α-Ta5Si3, (102) facet
functional: r2SCAN meta-GGA
specific surface energy: 2.69 J m⁻²